DFT results

SrO2 [Cmce] by rev-vdW-DF2 -> enthalpy of formation -2.09 eV/atom; vs measured: SrO2 (I4/mmm): formation enthalpy -633.4 kJ/mol (298 K)
Ce10S19 [P42/n, #86] by DFT-r2SCAN -> enthalpy of formation -2.12 eV/atom
Cr23C6 [Fm-3m, #225] by optB86b-vdW (remark: doubtful: it includes the strain energy of another functional's geometry) -> enthalpy of formation -0.11 eV/atom; vs measured: formation enthalpy -328.4 kJ/mol, or -0.1174 eV/atom (cubic, 298 K)
SnS2 (tin(IV) sulfide) [R-3m, #166] by r2SCAN+rVV10 -> enthalpy of formation -0.52 eV/atom; vs measured: SnS2 (P-3m1): formation enthalpy -0.5303 eV/atom (298 K)
Hf3H2S2 [I-4m2, #119] by DFT-r2SCAN -> enthalpy of formation -1.01 eV/atom
Gd2YMg3AgAu2 [Amm2, #38] by DFT-r2SCAN -> enthalpy of formation -0.57 eV/atom
RbHgInF6 [P312, #149] by SCAN (remark: doubtful: it includes the strain energy of another functional's geometry) -> enthalpy of formation -2.42 eV/atom
Sr3In3Sn2 [Cmcm, #63] by DFT-r2SCAN -> enthalpy of formation -0.58 eV/atom
Pb2MnReO6 [C2/m, #12] by r2SCAN+U -> enthalpy of formation -1.69 eV/atom
Ir7NiSn2Ge2 [Cm, #8] by DFT-PBEsol -> enthalpy of formation -0.06 eV/atom
Sr2Ag4InGe3 [P-4m2, #115] by DFT-r2SCAN -> enthalpy of formation -0.30 eV/atom
MgIrIn [P42/mmc, #131] by DFT-r2SCAN -> enthalpy of formation -0.41 eV/atom